C10H10AgClN4O4S (space group P21212)
functional: r²SCAN+rVV10
electric field gradient Vzz at Ag: -1.44 ×10²¹ V/m²
ηQ(Ag): 0.06
electric field gradient Vzz at S: -27.8 ×10²¹ V/m²
ηQ(S): 0.61
absolute value of eQV_zz/h at the sulfur nucleus: 46.6 MHz
position of the highest-frequency peak in the sulfur NQR spectrum: 24.7 MHz

CaLaAlO4 (space group #107)
functional: HSE06
calculated min. direct gap: 4.97 eV
crystal density: 5.33 g/cc
energy above the lowest-energy combination of other phases: 25 meV per atom

K2Sn(NH2)6 (space group R-3), Ba on K's site, in equilibrium with the phases into which the crystal would decompose
functional: r²SCAN with HSE06 band edges
remark: further charges may be stable
formation energy in the +1 charge state with the Fermi level at the valence band maximum: -2.29 eV

Ti2IrCu (space group #63)
functional: r²SCAN
intraband plasma frequency: 3.23 eV
Fermi velocity vF (rms): 3.21 ×10⁵ m/s
ρ0 × λ: 16.1 ×10⁻¹⁶ Ω m²
minimum unscreened plasma frequency: 2.80 eV
max. plasma freq.: 3.51 eV
ρλ along the most favorable axis: 14.3 ×10⁻¹⁶ Ω m²